First-principles data

compound; symmetry; functional; result
Y3GeS2; P-3m1; DFT (r2SCAN); "nearest neighbours (Y–S) 2.79 Å; nearest neighbours (Y–Ge) 2.82 Å"
C12H8O3S; P-1; r2SCAN+rVV10; "nearest neighbours (C–H) 1.08 Å; nearest neighbours (C–O) 1.36 Å; nearest neighbours (C–C) 1.38 Å; nearest neighbours (O–S) 1.45 Å"
Ba4Ag4Si2Te9; Pbam; r2SCAN+rVV10; "nearest neighbours (Si–Si) 2.33 Å; nearest neighbours (Si–Te) 2.49 Å; nearest neighbours (Ag–Te) 2.81 Å; nearest neighbours (Ba–Te) 3.50 Å"
BaRhPt; Imma; DFT (r2SCAN); "nearest neighbours (Pt–Pt) 2.78 Å; nearest neighbours (Rh–Pt) 2.80 Å; nearest neighbours (Ba–Rh) 3.27 Å"
Ti2Fe3Pt4; C2/m; DFT (r2SCAN); "nearest neighbours (Fe–Fe) 2.68 Å; nearest neighbours (Ti–Pt) 2.68 Å; nearest neighbours (Ti–Fe) 2.72 Å"
Nb3WMn4; Pmmm; DFT (r2SCAN); "nearest neighbours (W–Mn) 2.58 Å; nearest neighbours (Nb–Mn) 2.62 Å"
TiFe2Pd6; Fmmm; DFT (r2SCAN); "nearest neighbours (Fe–Pd) 2.59 Å; nearest neighbours (Ti–Pd) 2.60 Å"
Ca6Zn5Ge; Cmmm; DFT (r2SCAN); "nearest neighbours (Ca–Zn) 3.10 Å; nearest neighbours (Ca–Ge) 3.13 Å"
Mg5Zn; Amm2; DFT (r2SCAN); "nearest neighbours (Mg–Zn) 2.97 Å; nearest neighbours (Mg–Mg) 2.99 Å"
PdPuOTe2; P4/nmm; DFT (r2SCAN); "nearest neighbours (Pu–O) 2.33 Å; nearest neighbours (Pd–Te) 2.64 Å"
CuSeO4·H2O; P-1; r2SCAN+U; "nearest neighbours (H–O) 0.98 Å; nearest neighbours (Se–O) 1.63 Å; nearest neighbours (Cu–O) 1.94 Å"
K3Y(BO3)2; P-3m1; DFT (r2SCAN); "nearest neighbours (B–O) 1.38 Å; nearest neighbours (Y–O) 2.27 Å; nearest neighbours (K–O) 2.72 Å"
Ni2In-type MnNiGe; -; DFT (r2SCAN); "nearest neighbours (Ni–Ge) 2.35 Å; nearest neighbours (Mn–Ge) 2.72 Å"
ThPu2F11; Ibam; r2SCAN+U; "nearest neighbours (Pu–F) 2.22 Å; nearest neighbours (Th–F) 2.33 Å"
HfPd2Pt5; Fmmm; DFT (r2SCAN); "nearest neighbours (Pd–Pt) 2.79 Å; nearest neighbours (Hf–Pt) 2.80 Å"
LaRhAs2; R-3m; DFT (r2SCAN); "nearest neighbours (Rh–As) 2.57 Å; nearest neighbours (La–As) 2.99 Å"